[HSE06 hybrid DFT] YRe2Ga2C (P4/mmm, tetragonal): unit-cell volume = 93.59 Å³, number of formula units Z = 1, volume per atom = 15.60 Å³
[r2SCAN+rVV10] YBiSe (P4/nmm, tetragonal): unit-cell volume (Z = 2) = 160.1 Å³, volume per atom = 26.69 Å³
[DFT (PBEsol)] ordered V2In0.5Ga0.5C (P-6m2, hexagonal): unit-cell volume = 98.26 Å³, number of atoms in the cell = 8, volume per atom = 12.28 Å³
[HSEsol] Cr2GaC (P63/mmc, hexagonal): unit-cell volume (8 atoms) = 94.24 Å³, volume per atom = 11.78 Å³
[r2SCAN meta-GGA] La8Ir5Cu (I-4, tetragonal): unit-cell volume = 736.1 Å³, number of atoms in the cell = 28
[r2SCAN+U] MnFeO3 (C2, monoclinic): unit-cell volume = 203.2 Å³, number of atoms in the cell = 20
[r2SCAN+rVV10] SnSbTe3 (P21/m, monoclinic): unit-cell volume = 323.6 Å³, number of atoms in the cell = 10
[r2SCAN meta-GGA] Zn17W18TcN36 (Cm): unit-cell volume = 1421 Å³, number of atoms in the cell = 144
[BLYP] LuIn3GaN5 (R3m, rhombohedral): unit-cell volume (hexagonal axes) = 486.7 Å³, number of formula units Z = 3
[HSE12] CaPd2AsP3 (Imm2, orthorhombic): unit-cell volume = 275.3 Å³, number of atoms in the cell = 14, volume per atom = 19.67 Å³
[r2SCAN meta-GGA] GeMoO4 (P-1, triclinic): unit-cell volume = 120.6 Å³, number of formula units Z = 2
[DFT (PBEsol)] In2Ga3AlSb6 (Pmm2, orthorhombic): unit-cell volume (12 atoms) = 368.1 Å³